rVV10 run on Ag2RhCl6 [R-3], 2D form, 2 monolayers finished: cleaving energy = 0.34 J/m^2
r2SCAN+rVV10 run on C14H17FN2O2S [P21] finished: Vzz(S) = -19.8 ×10²¹ V/m², asymmetry parameter η of the S EFG tensor = 0.58, size of the S NMR quadrupolar coupling CQ = 33.2 MHz, highest zero-field quadrupole resonance frequency of the S nuclei = 17.5 MHz, Vzz(F) = 28.1 ×10²¹ V/m², asymmetry parameter η of the F EFG tensor = 0.14
r2SCAN+rVV10 run on ScAsS3 [Pnma] finished: average electron effective mass = 0.53 mₑ
r²SCAN run on Y2IrGa2 [C2/m] finished: intraband plasma frequency = 2.71 eV, r.m.s. Fermi speed = 3.48 ×10⁵ m/s, resistivity–mean free path product (ρλ) = 24.8 ×10⁻¹⁶ Ω m², lowest free-carrier plasma energy = 1.93 eV, ωp,max = 3.47 eV, product of bulk resistivity and mean free path (ρ0λ) along the optimal axis = 15.5 ×10⁻¹⁶ Ω m²
r2SCAN with HSE06 band edges run on Cu2CdSiSe2S2 [C2], F on Se's site, in the growth that favours it most (remark: further charges may be stable) finished: formation energy with the Fermi level at midgap = 1.47 eV
HSE run on Bi2ZnB2O7 (bismuth zinc oxyborate) [Pba2] finished: G_iso = 49.6 GPa, isotropic modulus of elasticity E = 127 GPa, ν (polycrystalline) = 0.278, stiffness matrix element C11 = 167 GPa, stiffness matrix element C12 = 55.6 GPa, stiffness matrix element C13 = 64.5 GPa
r2SCAN + spin-orbit coupling run on AgAsSe3F6 [C2/m] finished: intrinsic Seebeck coefficient at 900 K with DOS scattering = -486 μV/K
r2SCAN + spin-orbit coupling run on Sr2Mg2P3 [C2/m] (remark: The undoped crystal's own electrons and holes change the coefficient by 10 μV/K or more up to 10¹⁹ per cm³ at 900 K, and the second set's often at heavier doping and lower temperature too. Those values hang on the gap, and on giving electrons and holes the same relaxation time. r2SCAN usually makes a gap too narrow. HSE06 gives these bands a gap of 1.10 eV) finished: undoped Seebeck coefficient along the best-conducting direction at 600 K = 61 μV/K, undoped Seebeck coefficient along the best-conducting direction at 900 K = 53 μV/K, intrinsic thermopower along the second most conductive direction at 600 K = -349 μV/K, intrinsic thermopower along the second most conductive direction at 900 K = -265 μV/K, 600 K undoped thermopower along the axis of third-highest σ = -83 μV/K, 900 K undoped thermopower along the axis of third-highest σ = -156 μV/K
PBE0 run on L21 Co2TiGa finished: local spin moment on Co = 1.61 Bohr magnetons
r²SCAN run on LaCu6Si2 [P4/mmm] finished: mean atomic volume = 14.6 Å3/atom
r²SCAN run on Pt2B [P21/c] finished: mean atomic volume = 13.0 Å3/atom
r2SCAN+rVV10 run on Cs3NaU3Se8 [R-3m] finished: size of the Na NMR quadrupolar coupling CQ = 0.775 MHz, highest zero-field quadrupole resonance frequency of the Na nuclei = 0.387 MHz
SevenNet-l3i5 (machine-learned potential) run on AuAl [P213], at the lattice parameters of PdAl finished: wavenumber of the lowest-lying optical phonon at the Brillouin zone centre (negative if imaginary) = 72.20 cm^-1
HSE06 + spin-orbit coupling run on junction between GaAs and In0.5625Al0.0625Ga0.375P, strained to GaAs (001) finished: band offset CBM(In0.5625Al0.0625Ga0.375P) − CBM(GaAs) = 0.143 eV, band offset VBM(GaAs) − VBM(In0.5625Al0.0625Ga0.375P) = 0.464 eV, calculated bandgap of GaAs = 1.304 eV, calculated bandgap of In0.5625Al0.0625Ga0.375P = 1.912 eV
r²SCAN run on Au2Ag [Fddd], substitutional Cd impurity at the Ag site, 1 in every 8 substituted finished: lattice parameter a = 5.872 angstrom, lattice parameter b = 5.873 angstrom, length of lattice vector c = 24.41 angstrom, average of the 12 shortest interatomic distances from the doping site = 2.923 angstrom, relative change in volume per atom = 0.513 %
r²SCAN run on Hf3Zr3FeAl2 [P-62m] finished: relative change in magnetic moment per unit volumetric strain, (dM/M)/(dV/V) = 4.12